Simulation summary

compound	space group	case	functional	result
Sc6Ru5Au	Immm	-	r2SCAN	average Bader charge of Sc 1.51 e; average Bader charge of Ru -1.49 e; average Bader charge of Au -1.58 e
YMgPd4Al2	R-3m	-	r2SCAN	zz component of the Y electric-field-gradient tensor in its principal axis system -5.32 ×10²¹ V/m²; (Vxx − Vyy)/Vzz at the Y site 0.00; zz component of the Mg electric-field-gradient tensor in its principal axis system -0.27 ×10²¹ V/m²; (Vxx − Vyy)/Vzz at the Mg site 0.00; magnitude of e²qQ/h at the Mg site 1.30 MHz; frequency of the uppermost Mg NQR line 0.391 MHz
Fm-3m ZrN(100) on Pm-3m LaCd(110)	-	-	r²SCAN+rVV10	ideal work of separation 1.83 J m⁻²; minimum interfacial distance 2.50 Å; ΔΦ (film relative to the substrate) -1.06 eV
La4MgMn3O12	P-1	-	r²SCAN+U	Drude plasma energy ħΩ_p 1.79 eV; rms electron group velocity at EF 4.76 ×10⁵ m/s; resistivity–mean free path product (ρλ) 76.1 ×10⁻¹⁶ Ω m²; lowest free-carrier plasma energy 1.44 eV; highest plasma frequency ωp in any direction 2.30 eV; resistivity scaling figure of merit ρλ for the best axis 44.2 ×10⁻¹⁶ Ω m²
CaGeS2	Pmc21	-	r2SCAN	C44 15.7 GPa; C55 32.5 GPa; C66 54.2 GPa
SrYAgBr6	P-31c	-	HSE06	computed energy band gap 4.68 eV
Na2Ag2ThS4	C2/m	-	r2SCAN	zz component of the Th electric-field-gradient tensor in its principal axis system 18.1 ×10²¹ V/m²; (Vxx − Vyy)/Vzz at the Th site 0.12; magnitude of e²qQ/h at the Th site 1362 MHz; frequency of the uppermost Th NQR line 408 MHz
RhTe6Br3	R-3c	-	r²SCAN shifted to the HSE06 gap + spin-orbit coupling	long-wavelength index of refraction 3.41; ε_inf 11.6; index of refraction at 589 nm 4.56; birefringence in the long-wavelength limit 0.288; birefringence at 589 nm 0.565; E_onset (direct absorption, α = 1/μm) 1.70 eV
Pb2Zn3CdO6	C2	-	PBEsol	computed direct gap Eg,dir 1.574 eV
CsK2Ag3Bi2	R-3m	-	HSE06	computed smallest valence-to-conduction band separation at the same k-point 1.48 eV; computed band gap with SOC 1.09 eV; computed direct gap Eg,dir with spin-orbit coupling included 1.09 eV
HgIn	R-3m	-	r2SCAN	ε2^inter(0.5 eV) 39; ε2^inter(0.75 eV) 42; ε2^inter(1 eV) 17; ε2^inter(1.25 eV) 14; ε2^inter(1.5 eV) 13; ε2^inter(2 eV) 14
La2Pt3Al4Si	P-4m2	-	r2SCAN	5d-projected local density of states at the Fermi level per eV per lanthanum atom 0.86; 4f-projected local density of states at the Fermi level per eV per lanthanum atom 0.084; 5d-projected local density of states at the Fermi level per eV per platinum atom 0.22; 3p-projected local density of states at the Fermi level per eV per aluminum atom 0.49; 3p-projected local density of states at the Fermi level per eV per silicon atom 0.21
Ni20GaSn2B6	Fm-3m	(111) surface plane, spin-unpolarized	r2SCAN	surface energy γ 2.05 J m⁻²
NiPt4Al	Cmmm	-	r2SCAN	450 nm reflectance 62 %; 550 nm reflectance 68 %; 633 nm reflectance 68 %; 650 nm reflectance 68 %
Heusler Co2MnSb	Fm-3m	-	r2SCAN	D(EF) 0.20 per eV per atom
CuCoCrO4	P4122	-	r²SCAN+U shifted to the HSE06 gap	no(589 nm) 3.03; refractive index along the c axis at 589 nm 3.90